According to DFT-HSE06, Cu2PdZn3 (space group P4/mmm, no. 123) has a unit cell volume (Z = 1) of 80.74 Å³. According to SCAN, Si3Sb4 (space group P-43m, no. 215) has a unit cell volume (Z = 1) of 192.9 Å³. At the DFT-PBEsol level, Al2PSb (space group P4/mmm, no. 123) shows a unit cell volume of 78.80 Å³ and a number of formula units Z of 1. At the DFT-PBEsol level, Sc17Ti18N36 (space group I-4m2) shows a unit cell volume of 1446 Å³ and a number of atoms in the cell of 142. According to PBE+D3(BJ), ReNb3S4Se4 (space group P3m1, no. 156) has a unit cell volume (Z = 1) of 233.6 Å³. At the MACE-MPA-0 (machine-learned potential) level, LaLuO3 (space group P-3m1, no. 164) shows a unit cell volume (10 atoms) of 145.5 Å³ and a volume per atom of 14.55 Å³. According to DFT (LDA), BeOsPb (space group I4mm, no. 107) has a unit cell volume of 91.28 Å³, a number of atoms in the cell of 6 and a volume per atom of 15.21 Å³. According to DFT-PBEsol, AlSc4InN6 (space group P3m1, no. 156) has a unit cell volume of 131.0 Å³ and a number of atoms in the cell of 12. According to TM, Ba2ScC4 (space group I4/mmm, no. 139) has a unit cell volume of 277.0 Å³ and a number of formula units Z of 2. According to MACE-MPA-0 (machine-learned potential), Au2O3 (space group Fdd2, no. 43) has a unit cell volume (Z = 8) of 565.7 Å³. According to r²SCAN+rVV10, V9Si8O23F4 (space group P-1) has a unit cell volume of 508.6 Å³ and a number of formula units Z of 1. At the r²SCAN+rVV10 level, NaAgAl2Cl8 (space group I-4) shows a unit cell volume (Z = 2) of 568.8 Å³ and a volume per atom of 23.70 Å³. At the rigid-ion Morse (force field) level, GeSiO4 (space group P2_1/c, no. 14) shows a unit cell volume (12 atoms) of 106.5 Å³. According to DFT-PBEsol, ZrTi5Ga2O2 (space group Amm2, no. 38) has a unit cell volume of 274.5 Å³ and a number of atoms in the cell of 20. According to DFT-r2SCAN, MgHfV2N4 (space group P-3m1) has a unit cell volume (Z = 1) of 77.20 Å³ and a volume per atom of 9.650 Å³. At the SCAN level, RbAg3S2 (space group C2/m, no. 12) shows a unit cell volume of 548.9 Å³ and a number of atoms in the cell of 24.